Calculated properties

- ZrNiSi (space group Pnma): DFT-r2SCAN volume 15 Å³ per atom
- CaZn₂S₃ (space group C2/m): HSE12 volume 19 Å³ per atom